We ran r2SCAN+rVV10 shifted to the HSE06 gap on cubic cesium lead chloride (space group Pm-3m) and found that its α_direct at λ = 589 nm is 0.00 per μm and its ideal solar cell efficiency η (thickness L = 0.5 μm, direct absorption) is 8.9 %.
We ran r2SCAN shifted to the HSE06 gap on Rh1 Sb1 Se1 (space group P2_13) and found that its α_direct at λ = 589 nm is 46 per μm and its ideal solar cell efficiency η (thickness L = 0.5 μm, direct absorption) is 22.9 %.